Compound, Space group, System, Method, Remark, Result
C4H20MnN4O18V6, P-1, "(01-1) surface, ending in H (out of O2H2) over half a plane of H, COH (out of C2OH2), half a plane of H, 2 N, CH (out of C2OH2), half a plane of H, VO2, H, O2H (out of O2H2) and O", r2SCAN+U+rVV10, -, occupied surface-state level above the bulk VBM 0.18 eV; tensile surface stress τ averaged over in-plane directions 0.3 N/m
GdTa3O9, P21/m, "(10-1) surface, ending in Gd over 2 O", r²SCAN, -, occupied surface-state level above the bulk VBM 0.45 eV; tensile surface stress τ averaged over in-plane directions 1.3 N/m
Na₂SO₄-V (010), -, "terminated by 2 O, with Na beneath", r²SCAN, -, occupied surface-state level above the bulk VBM 0.70 eV; tensile surface stress τ averaged over in-plane directions 0.3 N/m
alpha-Ga₄GeO₈ (010), C2/m, "Ga₄GeO₈-terminated, with Ga₄GeO₈ beneath", r²SCAN, -, occupied surface-state level above the bulk VBM 0.43 eV; unoccupied surface-state depth (Ec − Ess) 0.14 eV; tensile surface stress τ averaged over in-plane directions 1.0 N/m
monoclinic Ca₂V₂O₉ (110), C2/c, "terminated by 2 O, with CaO₂ beneath", r²SCAN, -, occupied surface-state level above the bulk VBM 0.26 eV; unoccupied surface-state depth (Ec − Ess) 0.19 eV; tensile surface stress τ averaged over in-plane directions -0.2 N/m
orthorhombic Tb₂BaS₄ (001), Pnma, "S-terminated, with BaS beneath", r2SCAN+rVV10, 4f levels left out, occupied surface-state level above the bulk VBM 0.13 eV; tensile surface stress τ averaged over in-plane directions 0.4 N/m
orthorhombic Bi₂PdCs₂ (130), Cmcm, "Cs-terminated, with half a layer of Bi and Cs beneath", r2SCAN+rVV10, -, occupied surface-state level above the bulk VBM 0.11 eV; tensile surface stress τ averaged over in-plane directions 0.2 N/m
monoclinic C₁₃H₁₄Cl₂N₂Pb (10-1), P2₁/m, "Pb-terminated, with 2 H beneath", r2SCAN+rVV10, -, occupied surface-state level above the bulk VBM 0.53 eV; tensile surface stress τ averaged over in-plane directions 0.1 N/m
tetragonal ordered Mg₀.₂Cd₀.₈S (110), I-4, "terminated by half a layer of S, with Cd, S and Cd beneath", r2SCAN+rVV10, -, occupied surface-state level above the bulk VBM 1.26 eV; tensile surface stress τ averaged over in-plane directions 0.1 N/m
LiPrO2, P21/c, "(001) surface, ending in O over LiPrO", r²SCAN, 4f levels left out, occupied surface-state level above the bulk VBM 0.35 eV; tensile surface stress τ averaged over in-plane directions -0.3 N/m
BaS3, P21212, "(010) surface, ending in half a plane of S over S", r2SCAN+rVV10, -, occupied surface-state level above the bulk VBM 0.47 eV; tensile surface stress τ averaged over in-plane directions 0.1 N/m
monoclinic Al₄CaO₇ (110), C2/c, "O-terminated, with Al beneath", r²SCAN, -, occupied surface-state level above the bulk VBM 0.68 eV; unoccupied surface-state depth (Ec − Ess) 0.58 eV; tensile surface stress τ averaged over in-plane directions -0.2 N/m
orthorhombic TaLiO₃ (001), Pnma, "terminated by O (out of 3 O), with half a layer of Li, Ta, 3 O, 2 O (out of 3 O) and Ta beneath", r²SCAN, -, occupied surface-state level above the bulk VBM 0.58 eV; tensile surface stress τ averaged over in-plane directions -3.2 N/m